rhombohedral Al<sub>6</sub>Sn<sub>5</sub> (R-3c) / DFT-r2SCAN / cell volume (hexagonal axes, Z = 6) 1664 Å³
fcc La (Fm-3m) / SevenNet-0 (machine-learned potential) / cell volume 148.3 Å³ / number of atoms in the cell 4
monoclinic Tl<sub>2</sub>LaF<sub>5</sub> (C2/c) / DFT-PBE / cell volume (Z = 4) 655.4 Å³
AuScS2 (R3m) / DFT-r2SCAN / cell volume (hexagonal axes, 12 atoms) 246.8 Å³
orthorhombic Sr<sub>4</sub>OS<sub>3</sub> (Pmn2<sub>1</sub>) / DFT-r2SCAN / cell volume 483.0 Å³ / number of formula units Z 2 / volume per atom 30.19 Å³
Mn3Fe2Ni (I4/mmm) / SevenNet-l3i5 (machine-learned potential) / cell volume (Z = 4) 281.5 Å³
cubic Hf<sub>3</sub>ZrN<sub>4</sub> (Pm-3m) / PET-OMat-S (machine-learned potential) / cell volume 94.14 Å³ / number of formula units Z 1
monoclinic ordered Hf<sub>0.5</sub>Ti<sub>0.5</sub>Te<sub>2</sub> (P2/m) / rVV10 / cell volume 177.7 Å³ / number of atoms in the cell 6 / volume per atom 29.62 Å³